r²SCAN + spin-orbit coupling run on TlPSe2S (Immm) finished: valence-band spin splitting = 0.00 meV, spin-splitting parameter α of the valence band = 0.00 eV Å, conduction-electron spin splitting = 0.00 meV, SOC-induced spin-splitting parameter α (conduction band) = 0.00 eV Å
r²SCAN+rVV10 run on bcc Ta(111) on rhombohedral Al2O3(0001) (remark: this method failed a lab check: work of separation) finished: separation work = 3.49 J m-2
r2SCAN run on Ca2Pd4Sb3 (Cmce) finished: perceptual lightness L* = 74, CIELAB a* (+ red, − green) = 3, CIE b* = 7, chroma C* = 8
r²SCAN+rVV10 with HSE06 band edges run on molybdenum sulfide (MoS2) (P6_3/mmc), W_Mo defect, in the growth that favours it most (remark: further charges may be stable; The perfect crystal gains by a distortion that a defect or a carrier set off in another calculation, so it is probably unstable at 0 K, and these numbers are for the undistorted form) finished: defect formation energy of the 0 charge state for E_F at the valence band edge = 0.16 eV
r2SCAN run on Sc6SnAs2Se3 (C2/m) finished: principal EFG component V_zz at the Sn site = 3.79 ×10²¹ V/m², η_Q(Sn) = 0.49, principal EFG component V_zz at the As site = 0.56 ×10²¹ V/m², η_Q(As) = 0.69, As NQCC (absolute value) = 4.24 MHz, maximum arsenic nuclear quadrupole resonance (NQR) frequency = 2.28 MHz
r²SCAN+rVV10 run on NH4(H3PO4)(H2PO4) (P2_1/c) finished: heat of formation = -1.44 eV/atom
LDA run on Nb5MoRu4 intermetallic (P4/mmm) (remark: doubtful: it includes the strain energy of another functional's geometry) finished: heat of formation = -0.13 eV/atom
r²SCAN + spin-orbit coupling run on Cu3PSe2S2 (Pmn2_1), p-type transport (remark: The undoped crystal's own electrons and holes change the coefficient by 10 μV/K or more up to 10¹⁹ per cm³ at 900 K, and the second set's often at heavier doping and lower temperature too. Those values hang on the gap, and on giving electrons and holes the same relaxation time. r2SCAN usually makes a gap too narrow. HSE06 gives these bands a gap of 1.56 eV) finished: maximum PF/τ at room temperature = 8.6 ×10¹⁰ W/(m K² s), maximum PF/τ at 600 K = 28 ×10¹⁰ W/(m K² s), maximum PF/τ at 900 K = 45 ×10¹⁰ W/(m K² s)